Simulation summary

Formula; Symmetry; Theory; Remark; Result
Ge–Sb–Te glass (19 at.% Ge, 49 at.% Sb and 32 at.% Te); -; r2SCAN+rVV10; a learned potential made the glass; "vibrational entropy at 300 K 5.68 k_B per atom; zero-point vibrational energy 19.5 meV/atom"
B2 Hf2 Ru5 V1; P4/mbm; DFT-r2SCAN; -; "formation energy relative to the convex hull 0.0 meV/atom; cohesive energy (E_coh) 6.84 eV per atom; D(E_F) 0.32 per eV per atom; γ_band 7.5 mJ/(mol K²); density ρ 11.82 g/cm³; ΔH_f (incl. SOC) -0.720 eV per atom"